Simulation summary

Q: What does r²SCAN give for CrMnGaC (P63mc)?
A: The cell volume V is 92.40 Å³ and the number of formula units Z is 2.

Q: What does SCAN give for Li3As (P63/mmc)?
A: The cell volume V (Z = 2) is 126.8 Å³.

Task: estimate the r2SCAN+rVV10 result for C16H14CdN4O2Se2 (P21/c).
Answer: cell volume V (Z = 2) 901.7 Å³

Task: estimate the HSE06 result for YRu2B2 (I4/mmm).
Answer: cell volume V (10 atoms) 146.6 Å³

Task: estimate the PBEsol result for Ni2In3 (P-3m1).
Answer: cell volume V 86.69 Å³ and number of atoms in the cell 5

Q: What does optB88-vdW give for Ti2SbAsTe5 (P3m1)?
A: The cell volume V (9 atoms) is 256.8 Å³.

Q: What does r²SCAN give for La3AgIn2 (P4/mmm)?
A: The cell volume V is 179.0 Å³ and the number of atoms in the cell is 6.

Q: What does r2SCAN+rVV10 give for BaAu2Te2 (P-3m1)?
A: The cell volume V is 153.2 Å³ and the number of formula units Z is 1.

Task: estimate the PET-OMat-S (machine-learned potential) result for GeSn2N4 (Pm).
Answer: cell volume V 215.1 Å³ and number of formula units Z 2

Task: estimate the PET-OMat-S (machine-learned potential) result for HgZn5Se2Te4 (P3m1).
Answer: cell volume V (Z = 1) 345.0 Å³

Q: What does r²SCAN give for ScInS2 (P63/mmc)?
A: The cell volume V is 180.2 Å³ and the number of atoms in the cell is 8.

Task: estimate the PBE result for Lu2Pd4ZnIn (P4/mmm).
Answer: cell volume V (8 atoms) 146.4 Å³

Q: What does r²SCAN give for SrAgAuSiTe3Se (P1)?
A: The cell volume V is 242.9 Å³ and the number of atoms in the cell is 8.

Task: estimate the PBEsol result for Co2Ga2Ge (P-3m1).
Answer: cell volume V 66.00 Å³ and number of atoms in the cell 5

Q: What does r2SCAN+U give for Ba8V7O22 (C2/m)?
A: The cell volume V is 1109 Å³ and the number of atoms in the cell is 74.

Q: What does PBE+U give for Li3Fe4CoO8 (P-1)?
A: The cell volume V (16 atoms) is 152.5 Å³.

Q: What does r²SCAN give for Fe10AlB3 (Fm-3m)?
A: The cell volume V is 1204 Å³ and the number of atoms in the cell is 112.

Q: What does LDA give for MoCrN (P4/nmm)?
A: The cell volume V is 61.15 Å³ and the number of formula units Z is 2.

Q: What does r²SCAN give for MgSc6C2O6 (Fm-3m)?
A: The cell volume V is 704.4 Å³ and the number of formula units Z is 4.

Task: estimate the PBEsol result for Ga4BAs5 (I-4).
Answer: cell volume V 409.4 Å³ and number of atoms in the cell 20

Q: What does r2SCAN+rVV10 give for Y2Se3 (Fddd)?
A: The cell volume V (Z = 16) is 2286 Å³.

Task: estimate the HSE06 result for KUO3 (Pm-3m).
Answer: cell volume V (5 atoms) 78.91 Å³ and volume per atom 15.78 Å³

Task: estimate the HSEsol result for Cs2InSbCl6 (Fm-3m).
Answer: cell volume V 1370 Å³ and number of atoms in the cell 40

Q: What does MACE-MPA-0 (machine-learned potential) give for HfZrCN (P-6m2)?
A: The cell volume V (Z = 2) is 100.2 Å³.